DFT results

Task: estimate the r2SCAN meta-GGA result for tetragonal TiV4Mo3 in P4/mmm (remark: metallic, and in good metals electrons carry most of the heat).
Answer: Pugh's ratio B/G 4.29, longitudinal sound velocity vL 5.66 km/s, transverse sound velocity 2.39 km/s, Debye velocity 2.70 km/s, Debye temperature 330 K and amorphous limit of the lattice thermal conductivity 0.98 W/(m·K)

Task: estimate the r2SCAN meta-GGA result for rhombohedral Zr6RhGa in R-3.
Answer: absorptive part of the interband relative permittivity at 3 eV 13 and absorptive part of the interband relative permittivity at 5 eV 8.0

Q: What does r²SCAN+rVV10 give for orthorhombic C3H6AgClN4 in Pnma?
A: The hydrostatic pressure coefficient of the energy gap is -78.7 meV/GPa, the calculated dE_g/d ln V is 1.36 eV, the calculated dE_g^dir/d ln V is 0.88 eV and the hydrostatic bulk modulus is 17.3 GPa.

Task: estimate the r2SCAN meta-GGA result for orthorhombic La2RhPd in Amm2.
Answer: unscreened free-carrier plasma energy ħω_p 4.40 eV, minimum unscreened plasma energy over polarizations 3.95 eV, lowest plasmon energy 10.41 eV, solar absorptivity of the opaque material 45 %, fraction of daylight transmitted by a 10-nm-thick film 22 % and spectral width of the indefinite-permittivity range 0.00 eV